DFT (r2SCAN) predicts that RhInSn (space group Fmmm) has a magnetic moment of 0.00 μB/formula unit.

r2SCAN+U predicts that La₂VO₅ (space group P2₁2₁2₁) (remark: the magnetic order is undecided) has a magnetic moment of 1.00 μB per formula unit.

LAK gives NbFeSb (space group F4̄3m) a total magnetic moment of 0.00 μB/formula unit.

r2SCAN+U predicts that Ni(BF4)F2 (space group R-3m) has a magnetic moment of 0.00 μB per formula unit.

DFT (r2SCAN) gives CsGaCl₄ (space group Pnma) a magnetic moment of 0.00 μB/formula unit.

DFT (r2SCAN) gives RhCo₃O (space group Pm3̄m) (remark: another spin order may be lower) a total spin moment per formula unit of 6.29 μB.

r2SCAN+rVV10 gives InNbF₈ (space group P1) a magnetic moment of 0.00 μB per formula unit.

DFT (PBEsol) predicts that PaSb (space group Fm-3m) has a net moment per formula unit of 0.00 μB.